At the DFT-LDA level, Ni2AlBi (Pmn2_1, No. 31) shows a unit cell volume (8 atoms) of 119.8 Å³ and a volume per atom of 14.98 Å³.
At the r²SCAN level, Sr3LaWN5 (P21/c) shows a unit cell volume (Z = 8) of 1459 Å³.
At the TPSS level, SbAlPAs (P3m1, No. 156) shows a unit cell volume of 114.0 Å³ and a number of formula units Z of 1.
According to MACE-MPA-0 (machine-learned potential), antifluorite disodium selenide has a unit cell volume (12 atoms) of 320.5 Å³.
According to r²SCAN+rVV10, ScTiO (P4/nmm, No. 129) has a unit cell volume of 78.90 Å³ and a number of atoms in the cell of 6.
According to r²SCAN, AcBi3S6 (P21/m) has a unit cell volume of 545.4 Å³ and a number of atoms in the cell of 20.
According to PET-MAD-S 1.6 (machine-learned potential), V2W3N5 (P-6m2) has a unit cell volume (Z = 1) of 95.40 Å³ and a volume per atom of 9.540 Å³.
According to GGA-PBE, RuCo3Si4 (R3, No. 146) has a unit cell volume (hexagonal axes) of 277.6 Å³ and a number of atoms in the cell of 24.